Simulation summary

r2SCAN meta-GGA gives Rb2K2IrO4 [C2/m] a valence-band separation Ev1 − Ev2 within the VBM spin channel of 0.51 eV.
r2SCAN+rVV10 gives C22H32CuF2N4O6 [#2] a valence-band separation Ev1 − Ev2 within the VBM spin channel of 0.83 eV and an energy separation between the spin-up and spin-down valence-band maxima of 0.34 eV.
r2SCAN+rVV10 gives K2InPuBr6 [P21/c] a valence-band separation Ev1 − Ev2 within the VBM spin channel of 0.00 eV and an energy separation between the spin-up and spin-down valence-band maxima of 0.49 eV.
r2SCAN+U predicts that Na2YMnO4 [#15] has a valence-band separation Ev1 − Ev2 within the VBM spin channel of 0.00 eV.
r2SCAN+U gives Li4MnSbO6 [#5] a valence-band separation Ev1 − Ev2 within the VBM spin channel of 1.66 eV.
r2SCAN meta-GGA predicts that Li6CuB4O10 [#2] has a valence-band separation Ev1 − Ev2 within the VBM spin channel of 0.00 eV and an energy separation between the spin-up and spin-down valence-band maxima of 0.70 eV.
r2SCAN meta-GGA predicts that BaMnPF [P4/nmm] has a valence-band separation Ev1 − Ev2 within the VBM spin channel of 0.00 eV.
r2SCAN+rVV10 predicts that RbAs2Cl8 [C2/m] has a valence-band separation Ev1 − Ev2 within the VBM spin channel of 0.44 eV.
r2SCAN+rVV10 gives Sr2Ag2USe5 [#12] a valence-band separation Ev1 − Ev2 within the VBM spin channel of 0.28 eV.
r2SCAN meta-GGA gives AgCrZrSe4 [Imma] a valence-band separation Ev1 − Ev2 within the VBM spin channel of 0.00 eV.
r2SCAN+rVV10 gives C4H8CuO6 [P-1] a valence-band separation Ev1 − Ev2 within the VBM spin channel of 0.00 eV.
r2SCAN+rVV10 gives Na2BiSnCl8 [P2/m] a valence-band separation Ev1 − Ev2 within the VBM spin channel of 1.33 eV.
r2SCAN+U+rVV10 predicts that KPuVBr6 [#163] has a valence-band separation Ev1 − Ev2 within the VBM spin channel of 0.00 eV and an energy separation between the spin-up and spin-down valence-band maxima of 1.85 eV.
r2SCAN+U gives LiZnFeF6 [P321] a valence-band separation Ev1 − Ev2 within the VBM spin channel of 0.00 eV.
r2SCAN meta-GGA predicts that LiTlTcF6 [#163] has a valence-band separation Ev1 − Ev2 within the VBM spin channel of 0.01 eV.
r2SCAN+U gives Rb2NiO2 [#139] a valence-band separation Ev1 − Ev2 within the VBM spin channel of 0.00 eV.
r2SCAN+U+rVV10 predicts that RbVBr3 [#194] has a valence-band separation Ev1 − Ev2 within the VBM spin channel of 0.00 eV.
r2SCAN meta-GGA predicts that KEuFeH6 [#216] has a valence-band separation Ev1 − Ev2 within the VBM spin channel of 0.00 eV and an energy separation between the spin-up and spin-down valence-band maxima of 1.49 eV.
r2SCAN meta-GGA predicts that CuZnPtO4 [#74] has a valence-band separation Ev1 − Ev2 within the VBM spin channel of 0.06 eV.
r2SCAN meta-GGA predicts that TlNpGeO5 [#15] has a valence-band separation Ev1 − Ev2 within the VBM spin channel of 0.00 eV.
r2SCAN+U gives K3Zn2NiF9 [#164] a valence-band separation Ev1 − Ev2 within the VBM spin channel of 0.19 eV.
r2SCAN meta-GGA predicts that Ba4MnN4 [P-1] has a valence-band separation Ev1 − Ev2 within the VBM spin channel of 0.05 eV.
r2SCAN+U gives Ba4ZrV3O12 [#5] a valence-band separation Ev1 − Ev2 within the VBM spin channel of 0.21 eV.
r2SCAN+U gives Ba2NiIrO6 [#225] a valence-band separation Ev1 − Ev2 within the VBM spin channel of 0.00 eV.
r2SCAN meta-GGA gives KRuO4 [I41/a] a valence-band separation Ev1 − Ev2 within the VBM spin channel of 2.33 eV.
r2SCAN+rVV10 gives K2CoTiS4 [#70] a valence-band separation Ev1 − Ev2 within the VBM spin channel of 0.00 eV.
r2SCAN+U gives SrMnO3 [#20] a valence-band separation Ev1 − Ev2 within the VBM spin channel of 0.12 eV.
r2SCAN+U predicts that MgV2O4 [#88] has a valence-band separation Ev1 − Ev2 within the VBM spin channel of 0.00 eV.
r2SCAN+rVV10 gives Ba2Cu2UTe5 [#12] a valence-band separation Ev1 − Ev2 within the VBM spin channel of 0.01 eV.
r2SCAN meta-GGA predicts that CsVP2S7 [C2] has a valence-band separation Ev1 − Ev2 within the VBM spin channel of 0.17 eV.
r2SCAN+U gives CaNiF5 [#14] a valence-band separation Ev1 − Ev2 within the VBM spin channel of 0.00 eV.
r2SCAN meta-GGA gives Rb2HgF6 [#225] a valence-band separation Ev1 − Ev2 within the VBM spin channel of 0.02 eV.